Simulation summary

GW (G0W0 from r²SCAN) predicts that orthorhombic Ag2SiS3 (Cmc21, #36) has a calculated Eg^dir of 2.92 eV, a quasiparticle weight at the valence band maximum of 0.77, a quasiparticle weight at the conduction band minimum of 0.80, a calculated SOC-corrected band gap of 2.47 eV and a calculated lowest direct bandgap including spin-orbit interaction of 2.88 eV.

r²SCAN gives trigonal CaPtWO6 (P312, #149) a lowest optical phonon frequency at Γ (imaginary shown as negative) of 103.5 cm⁻¹, a mean electronic dielectric constant ε∞ of 5.034, an orientationally averaged refractive index in the long-wavelength limit of 2.244 and a birefringence (ne − no) of -0.580.

r²SCAN gives orthorhombic V3IrPt2 (Imma, #74) a spontaneous magnetization of 0.016 T and a P(EF) of -4 %.

r²SCAN gives triclinic Sn2Ge2O7 (P-1, #2) a number of electrons in occupied 4p states per Ge atom of 1.0, an occupied Ge 4p band center relative to the valence band maximum of -5.52 eV, a number of electrons in occupied 2p states per O atom of 5.0 and an occupied O 2p band center relative to the valence band maximum of -3.94 eV.

r²SCAN+U gives ε-FeO(OH) (Pmn21, #31) (300 K) an upper cut-off frequency enclosing 50% of the integrated spectral thermal conductivity κ(ω) of 103 cm⁻¹ and an upper cut-off frequency enclosing 90% of the integrated spectral thermal conductivity κ(ω) of 249 cm⁻¹.

r²SCAN gives hexagonal ZnIn3Ga3Ge2 (P-62m, #189) an imaginary part of the interband dielectric function at 3 eV of 10 and an imaginary part of the interband dielectric function at 5 eV of 2.1.

r²SCAN predicts that tetragonal CdZn4O5 (I-4m2, #119) has a maximum Pockels coefficient r_max of 6.22 pm/V, a largest product of the cubed refractive index and the Pockels coefficient of 73.2 pm/V and a maximum n³r/ε with ε along the applied field of 7.14 pm/V.

r²SCAN gives orthorhombic Sc2Zn3Sn3 (Pmmm, #47) a reflectivity (450 nm) of 62 %, a reflectivity (550 nm) of 68 %, a reflectivity (633 nm) of 67 % and a reflectivity (650 nm) of 66 %.

r²SCAN predicts that hexagonal Nb12Al3C8 (P63/mcm, #193) has a modulus of rigidity of 143 GPa and a Young's modulus E of 351 GPa.

r²SCAN predicts that tetragonal HfPt5As (P4/mmm, #123) has a calculated SOC-corrected band gap of 0.00 eV.

r²SCAN+rVV10 gives orthorhombic Fr2FeSe2 (Ibam, #72) a formation energy relative to the convex hull of 30 meV atom⁻¹, a crystallographic density Dx of 6.09 g cm⁻³ and a SOC-corrected formation energy of -1.009 eV per atom.

r²SCAN shifted to the HSE06 gap gives PrV2O6(IO3) (Pbcm) a refractive index n (λ → ∞) of 2.08, an electronic contribution to the dielectric constant of 4.32, an index of refraction n for 589 nm light of 2.15, a static electronic birefringence of 0.074, a birefringence at 589 nm of 0.076 and a reciprocal dispersive power of 22.

HSE predicts that the S_Al defect in orthorhombic Al5As3S3 (Pmm2, #25) (at (0, 0, 0), Wyckoff 1a) has an ε(-/3-) − Ev of 1.99 eV and an Ec − ε(-/3-) of 0.32 eV.

r²SCAN gives BaCaZr2O6 (P4/mmm) a main component Vzz of the EFG tensor at Ba of 0.78 ×10²¹ V/m², an asymmetry parameter η of the Ba EFG tensor of 0.00, a size of the Ba NMR quadrupolar coupling CQ of 4.43 MHz, a Ba NQR frequency ν_NQR (highest line) of 2.21 MHz, a main component Vzz of the EFG tensor at Ca of -0.116 ×10²¹ V/m² and an asymmetry parameter η of the Ca EFG tensor of 0.00.

r²SCAN+U gives tetragonal Rb2CaEuBi2 (P-4m2, #115) an average europium spin moment with its induced spin polarisation included of 6.97 μ_B.

r²SCAN gives rhombohedral Cd3Zn2Se2Te3 (R3m, #160) (+1.5% (0001) biaxial strain, out-of-plane dimension fixed) a lowest optical phonon frequency at Γ (imaginary shown as negative) of 24.73 cm⁻¹.